When VMoN2 in P-3m1 is calculated with DFT (PBEsol), the cell volume (Z = 1) is 36.49 Å³.
When YCo3Ni2 in P6/mmm is calculated with r2SCAN meta-GGA, the cell volume is 81.78 Å³ and the number of atoms in the cell is 6.
We ran r²SCAN+U+rVV10 on Fe12CsSi16O48 in C2 and found that its cell volume is 1979 Å³ and its number of atoms in the cell is 154.
When ytterbium rhodium antimonide (Yb4Rh7Sb6) in Im-3m is calculated with r2SCAN meta-GGA, the cell volume (Z = 2) is 662.7 Å³.
We ran DFT (PBEsol) on indium gold selenide (InAu3Se2) in Pmma and found that its cell volume is 324.5 Å³ and its number of atoms in the cell is 12.
When epsilon-tantalum nitride in P-62m is calculated with r2SCAN meta-GGA, the cell volume (6 atoms) is 68.14 Å³ and the volume per atom is 11.36 Å³.
When LaIBr2 in P21/m is calculated with r²SCAN+rVV10, the cell volume is 266.2 Å³, the number of formula units Z is 2 and the volume per atom is 33.27 Å³.
We ran r2SCAN meta-GGA on BaS3 in Aea2 and found that its cell volume is 457.8 Å³ and its number of formula units Z is 4.
We ran r2SCAN meta-GGA on Y2Ga7 in P-3m1 and found that its cell volume is 170.0 Å³, its number of atoms in the cell is 9 and its volume per atom is 18.89 Å³.
We ran r²SCAN+U on Ba2Mn2O5 in Pbam and found that its cell volume (18 atoms) is 254.0 Å³.
When Ga4InAlP2As4 in C222 is calculated with PBEsol+D3, the cell volume is 544.6 Å³ and the number of atoms in the cell is 24.
When Cu3In4Sn in P4mm is calculated with PBE+D3(BJ), the cell volume (8 atoms) is 154.8 Å³.